r²SCAN predicts that monoclinic Mo6Ni3IrN2 [P21] has a 2p orbital population per N atom (occupied states) of 4.0 and a mean energy of the filled nitrogen 2p states measured from the Fermi level of -6.44 eV.
r²SCAN gives rhombohedral Zr3O [R32] a 4d orbital population per Zr atom (occupied states) of 2.9, a mean energy of the filled zirconium 4d states measured from the Fermi level of -1.64 eV, a 2p orbital population per O atom (occupied states) of 4.8 and a mean energy of the filled oxygen 2p states measured from the Fermi level of -7.04 eV.
r²SCAN predicts that tetragonal CoRh5Zn4 [P4/mmm] has a 3d orbital population per Co atom (occupied states) of 7.4, a mean energy of the filled cobalt 3d states measured from the Fermi level of -3.74 eV, a 4d orbital population per Rh atom (occupied states) of 8.6, a mean energy of the filled rhodium 4d states measured from the Fermi level of -2.22 eV, a 3d orbital population per Zn atom (occupied states) of 10 and a mean energy of the filled zinc 3d states measured from the Fermi level of -6.79 eV.
r2SCAN+rVV10 predicts that orthorhombic C12H14CuN4O4 [Fdd2] has a 2p orbital population per N atom (occupied states) of 3.4, an occupied N 2p band centre relative to the VBM of -5.71 eV, a 1s orbital population per H atom (occupied states) of 0.6 and an occupied H 1s band centre relative to the VBM of -5.50 eV.